## orthorhombic BaCu₇Zn₅ (Imm2)
r2SCAN results
Ba 5p PDOS per atom integrated over occupied states: 6.0
barium 5p band centre (filled states only, Fermi level at zero): -13.25 eV
Cu 3d PDOS per atom integrated over occupied states: 9.8
copper 3d band centre (filled states only, Fermi level at zero): -3.02 eV
Zn 3d PDOS per atom integrated over occupied states: 10
zinc 3d band centre (filled states only, Fermi level at zero): -7.64 eV

## orthorhombic YMnC₂ (Cmcm)
r2SCAN results
elastic constant C11: 488 GPa
elastic constant C12: 67.4 GPa
elastic constant C13: 92.9 GPa
elastic constant C22: 304 GPa
elastic constant C23: 59.6 GPa
elastic constant C33: 363 GPa

## tetragonal RuCu₅ (P4/mmm)
r2SCAN+SOC results
atomic volume: 11.9 Å³ per atom

## RbH2OF (Pnma), (010) surface, 8.3 Å film
BLYP results
surface ionization potential: 6.29 eV

## tetragonal RbPbCu₂F₈ (I4̄)
r2SCAN results
total spin magnetic moment with spin-orbit coupling: 1.00 μB per formula unit

## orthorhombic Ti₂PtSi₂ (Immm)
PBEsol results
atomic volume: 14.7 Å³ per atom

## monoclinic ordered Rb₀.₅Li₀.₅VO₃ (C2/c)
r2SCAN + SOC results
valence-band spin-splitting energy: 0.00 meV
valence-band spin-splitting coefficient α: 0.00 eV Å
spin-splitting energy ΔE (CB): 0.00 meV
spin-splitting parameter α of the conduction band: 0.00 eV Å

## monoclinic Ba₂Co₅P₄ (C2/m)
r2SCAN results
compression modulus: 90 GPa

## tetragonal Cu₂InBS₄ (I4̄), at 300 kelvin
r2SCAN results
lattice contribution to the thermal conductivity parallel to a: 4.3 W m-1 K-1
κL along b: 4.3 W m-1 K-1
lattice thermal conductivity along the c axis: 4.2 W m-1 K-1

## tetragonal ScPd₂In₄ (P4/mmm)
r2SCAN results
atomic volume: 20.4 Å³ per atom

## trigonal TaNbCAs (P3̄m1)
r2SCAN results
NN Ta–C separation: 2.22 angstrom
NN Nb–C separation: 2.23 angstrom
NN Ta–As separation: 2.66 angstrom

## tetragonal MnFe₄IrSi₂ (P4̄m2)
r2SCAN results
plasma frequency: 4.81 eV
rms Fermi velocity ⟨v_F²⟩^(1/2): 4.79 ×10⁵ m/s
resistivity–mean free path product (ρλ): 11.7 ×10⁻¹⁶ Ω m²
ħω_p,min: 4.21 eV
maximum plasma frequency: 5.09 eV
resistivity–mean free path product along the best axis: 10.3 ×10⁻¹⁶ Ω m²

## orthorhombic La₄ZnSn₃ (Pmm2)
r2SCAN results
G: 30.3 GPa
E: 76.9 GPa
Poisson's ratio (μ): 0.27
mass density: 6.45 g/cm^3
bulk modulus under hydrostatic loading: 55.3 GPa
universal anisotropy: 0.81

## tetragonal HfZrMoCu (P4mm)
vdW-DF3-opt2 results
atomic volume: 17.4 Å³ per atom

## rutile tin(IV) oxide, N-Al pair (N(O)–Al(Sn))
HSE06 results
remark: the host may rearrange around Al_Sn–N_O(0)
pairing energy for neutral defects (positive = bound): 0.61 eV

## tetragonal CuCd₂InS₄ (I4̄2m)
HSE06 results
calculated lowest direct bandgap: 1.50 eV

## ZnAl10O16 (R3m)
r2SCAN results
frequency of the most intense IR-active phonon: 490 cm⁻¹
intensity of the strongest infrared line: 4689 km/mol
total infrared absorption intensity: 20429 km/mol
highest infrared-active longitudinal optical mode frequency: 927 cm⁻¹

## hydrated lime-II, holes
r2SCAN + SOC results
Seebeck coefficient at 300 K and a carrier concentration of 1e+18 cm⁻³: 730 uV/K
Seebeck coefficient at 300 K and a carrier concentration of 1e+19 cm⁻³: 532 uV/K
Seebeck coefficient at 300 K and a carrier concentration of 1e+20 cm⁻³: 336 uV/K
Seebeck coefficient at 300 K and a carrier concentration of 1e+21 cm⁻³: 154 uV/K

## orthorhombic dizinc titanate (Imma)
r2SCAN results
avg. Bader vol. (Zn): 9.7 Å3
avg. Bader vol. (Ti): 6.8 Å3
avg. Bader vol. (O): 12.3 Å3

## K2InP2S7 (C2/m)
r2SCAN+rVV10 results
S 3p PDOS per atom integrated over occupied states: 4.6
band center ε_3p − E_VBM of occupied S states: -2.15 eV

## hexagonal YHf₃N₄ (P6₃/mmc)
PBEsol results
lowest Γ-point phonon frequency excluding acoustic modes (imaginary reported as negative): 51.25 cm⁻¹

## orthorhombic LaNi₄Ir (Cmmm)
r2SCAN results
principal component of the electric field gradient at the lanthanum site: -7.50 ×10²¹ V/m²
ηQ(La): 0.73
absolute value of the nuclear quadrupole coupling constant of lanthanum: 37.4 MHz
highest NQR transition frequency for La: 7.55 MHz

## orthorhombic Rb₃K₃Hg₃Te₂Se (Imm2)
r2SCAN results
remark: doubtful
effective mass of electrons: 0.46 mₑ

## antifluorite diberyllium carbide (111), Be-terminated, with C beneath, from the bulk band edges
r2SCAN results
surface ionization potential: 3.40 eV

## hexagonal BaSr₂Y₆O₁₂ (P6̄)
Boltzmann equation in r2SCAN results
fraction of the phonon thermal conductivity carried by interband tunneling at 300 K (r2SCAN BTE): 19.15 %
r2SCAN BTE mode-averaged phonon linewidth normalized by frequency at 300 K: 3.49 %
mean phonon thermal conductivity at 300 K calculated with the r2SCAN functional: 2.97 W m-1 K-1

## 6H-carborundum, substitutional B impurity at the Si site (B(Si)), 2b site at fractional coordinates 1/3, 2/3, 0.17, optimal growth conditions for forming this defect
r2SCAN with HSE06 band edges results
remark: further charges may be stable
E_form (EF at midgap): 1.52 eV

## orthorhombic Sr₂ZnSe₃ (Pnma)
r2SCAN+rVV10 results
calculated band gap: 2.42 eV

## a-ZnO-SnO₂ (molar ratio 77:23)
r2SCAN+rVV10 results
remark: a learned potential made the glass
high-frequency dielectric constant ε∞: 4.27
total static dielectric constant: 13.5

## rhombohedral BaCuGe₂ (R3̄m)
MACE-MPA-0 (machine-learned potential) results
shear modulus (VRH average): 19.86 GPa
Young's modulus (Voigt–Reuss–Hill average): 52.57 GPa
stiffness matrix element C11: 84.29 GPa
stiffness matrix element C12: 36.17 GPa
stiffness matrix element C13: 31.39 GPa
stiffness matrix element C33: 81.28 GPa

## Fd-3m LaRu2(110) on F-43m SiGe(110)
r2SCAN+rVV10 results
remark: this method failed a lab check: work of separation
work of separation: 3.62 J/m²

## MgGa2HfO6 (R3), +3% uniaxial strain along [0001]
r2SCAN results
atomic volume: 10.7 Å³ per atom

## tetragonal WCo₅Al₄ (101) (P4/mmm), slab thickness = 10.9 Å
SG4 results
remark: doubtful: it includes the strain energy of another functional's geometry
surface formation energy: 3.24 J/m²